First-principles data

[VASP (PBE)] VV⁰ defect in cubic SiC with one tin atom in a back position at a strain of (−2, +1, −0.5)%: zero-field splitting D = 1572 MHz, transverse zero-field splitting E = 29.9 MHz